Calculated properties

Na2PbSe2 (space group P-3m1) / HSE06 / computed bandgap energy 2.06 eV